Simulation summary

We ran r²SCAN+rVV10 shifted to the HSE06 gap on EuAtCl (Pnma) and found that its n(0) is 2.06, its high-frequency dielectric constant ε∞ is 4.24, its refractive index n (λ = 589 nm) is 2.12, its long-wavelength birefringence is 0.032, its birefringence at 589 nm is 0.038 and its reciprocal dispersive power is 24.